Q: What does r²SCAN give for LaN₅Th₃ in P3m1?
A: The volume is 18.1 Å³/atom.